Computed values

DFT-r2SCAN run on Sr3Ni4P4 (Immm) finished: n(Ni 3d) per atom summed over filled states = 9.0, Ni 3d-band center vs. E_F (occupied states) = -1.86 eV, n(P 3p) per atom summed over filled states = 4.2, P 3p-band center vs. E_F (occupied states) = -3.72 eV
r²SCAN+U run on SrAcCrO4 (I4mm) finished: n(Cr 3d) per atom summed over filled states = 4.1, DOS-weighted average of E − E_VBM over occupied Cr 3d states = -2.31 eV, n(Ac 6d) per atom summed over filled states = 1.1, DOS-weighted average of E − E_VBM over occupied Ac 6d states = -3.24 eV, n(Ac 5f) per atom summed over filled states = 0.4, DOS-weighted average of E − E_VBM over occupied Ac 5f states = -2.76 eV
r²SCAN+rVV10 run on C10H16N4O9Pb (P-1) finished: n(N 2p) per atom summed over filled states = 3.2, DOS-weighted average of E − E_VBM over occupied N 2p states = -4.31 eV, n(H 1s) per atom summed over filled states = 0.5, DOS-weighted average of E − E_VBM over occupied H 1s states = -6.79 eV, n(Pb 6s) per atom summed over filled states = 2.0, DOS-weighted average of E − E_VBM over occupied Pb 6s states = -4.87 eV
DFT-r2SCAN run on Th2Ni17-type Y2Zn17 finished: n(Y 4d) per atom summed over filled states = 3.1, Y 4d-band center vs. E_F (occupied states) = -2.11 eV, n(Zn 3d) per atom summed over filled states = 10, Zn 3d-band center vs. E_F (occupied states) = -7.79 eV
DFT-r2SCAN run on Ba7EuIr2O12 (R32) finished: n(Ir 5d) per atom summed over filled states = 6.9, DOS-weighted average of E − E_VBM over occupied Ir 5d states = -3.04 eV, n(O 2p) per atom summed over filled states = 5.1, DOS-weighted average of E − E_VBM over occupied O 2p states = -3.15 eV
DFT-r2SCAN run on KNaMoO2F4 (P4/nmm) finished: n(F 2p) per atom summed over filled states = 5.6, DOS-weighted average of E − E_VBM over occupied F 2p states = -4.00 eV
r²SCAN+rVV10 run on C10H20N2O8 (Pc) finished: n(C 2p) per atom summed over filled states = 2.5, DOS-weighted average of E − E_VBM over occupied C 2p states = -5.04 eV, n(H 1s) per atom summed over filled states = 0.6, DOS-weighted average of E − E_VBM over occupied H 1s states = -5.54 eV, n(O 2p) per atom summed over filled states = 4.8, DOS-weighted average of E − E_VBM over occupied O 2p states = -3.01 eV
DFT-r2SCAN run on Rh6CuZn5 (Immm) finished: n(Rh 4d) per atom summed over filled states = 8.7, Rh 4d-band center vs. E_F (occupied states) = -1.97 eV, n(Cu 3d) per atom summed over filled states = 9.6, Cu 3d-band center vs. E_F (occupied states) = -2.60 eV, n(Zn 3d) per atom summed over filled states = 10, Zn 3d-band center vs. E_F (occupied states) = -6.70 eV
DFT-r2SCAN run on ScBe13 (Fm-3c) finished: n(Sc 3d) per atom summed over filled states = 1.7, Sc 3d-band center vs. E_F (occupied states) = -2.00 eV
r²SCAN+rVV10 run on CsScGeS4 (P21/m) finished: n(S 3p) per atom summed over filled states = 4.7, DOS-weighted average of E − E_VBM over occupied S 3p states = -2.18 eV
DFT-r2SCAN run on CsBe2AcF8 (R-3) finished: n(Cs 5p) per atom summed over filled states = 5.9, DOS-weighted average of E − E_VBM over occupied Cs 5p states = -3.79 eV, n(Ac 6d) per atom summed over filled states = 0.8, DOS-weighted average of E − E_VBM over occupied Ac 6d states = -2.83 eV, n(Ac 5f) per atom summed over filled states = 0.4, DOS-weighted average of E − E_VBM over occupied Ac 5f states = -2.24 eV
DFT-r2SCAN run on AgAu2Zn4 (P21/m) finished: n(Ag 4d) per atom summed over filled states = 9.9, Ag 4d-band center vs. E_F (occupied states) = -5.11 eV, n(Au 5d) per atom summed over filled states = 9.8, Au 5d-band center vs. E_F (occupied states) = -5.00 eV, n(Zn 3d) per atom summed over filled states = 10, Zn 3d-band center vs. E_F (occupied states) = -7.83 eV
r²SCAN+rVV10 run on Ba4AgAl (P4/mmm) finished: n(Ba 5p) per atom summed over filled states = 6.0, Ba 5p-band center vs. E_F (occupied states) = -14.34 eV, n(Ag 4d) per atom summed over filled states = 9.9, Ag 4d-band center vs. E_F (occupied states) = -4.78 eV, n(Al 3p) per atom summed over filled states = 2.9, Al 3p-band center vs. E_F (occupied states) = -1.00 eV